First-principles data

r2SCAN+U gives orthorhombic AmCeO₇Zr₂ (#74) a hole mass (along b) of 9.8 m_e and a hole mass (along a) of 36 m_e. DFT-r2SCAN gives trigonal BaIrO₆Pt (#149) a hole mass (in the ab plane) of 4.5 m_e.